Calculated properties

r²SCAN+rVV10 run on hexagonal Zn₂In₂S₅ (P6₃mc, #186) finished: unit cell volume = 392.0 Å³, number of atoms in the cell = 18, volume per atom = 21.78 Å³
PBEsol run on trigonal TiNbC (P3m1, #156) finished: cell volume V (Z = 1) = 39.64 Å³, volume per atom = 13.21 Å³
r²SCAN+rVV10 run on orthorhombic Cs₂PaS₃ (Cmcm, #63) finished: unit-cell volume = 888.0 Å³, number of formula units Z = 4
r²SCAN+rVV10 run on rhombohedral germanium selenide finished: cell volume (hexagonal axes, 6 atoms) = 137.7 Å³
r²SCAN run on rhombohedral Li₂PtAl₂ (R3̄m, #166) finished: unit cell volume (hexagonal axes) = 214.5 Å³, number of formula units Z = 3
PBEsol run on hexagonal HfZrC₂ (P6̄m2, #187) finished: cell volume V = 199.5 Å³, number of formula units Z = 4
r²SCAN+U run on tetragonal thallium manganese chloride (P4/mbm, #127) finished: unit cell volume (10 atoms) = 252.7 Å³
optB88-vdW run on chalcopyrite silver indium sulfide finished: volume of the unit cell = 403.7 Å³, number of formula units Z = 4
PBEsol run on cubic Ti₃Sn (Pm3̄m, #221) finished: unit cell volume (Z = 1) = 69.52 Å³
r²SCAN run on tetragonal Ti₅Si₄ (P4₁2₁2, #92) finished: unit cell volume = 543.2 Å³, number of formula units Z = 4
r²SCAN run on Ba2AgZn3Ge4 (P-4m2) finished: unit-cell volume (Z = 1) = 220.0 Å³, volume per atom = 22.00 Å³
optB88-vdW run on BaO3 (Aea2) finished: volume of the unit cell (16 atoms) = 267.7 Å³, volume per atom = 16.73 Å³
r²SCAN run on triclinic yttrium zirconate (P1̄, #2) finished: unit cell volume = 286.4 Å³, number of atoms in the cell = 22
r²SCAN+rVV10 run on Ba2HgAs2 (Pmm2) finished: unit-cell volume = 160.9 Å³, number of formula units Z = 1, volume per atom = 32.17 Å³
revPBE+D3 run on hexagonal BaV₆O₁₁ (P6₃/mmc, #194) finished: conventional cell volume (36 atoms) = 383.8 Å³, volume per atom = 10.66 Å³
MACE-MPA-0 (machine-learned potential) run on orthorhombic Ti₄RhCu (Cmmm, #65) finished: unit cell volume (12 atoms) = 183.7 Å³, volume per atom = 15.31 Å³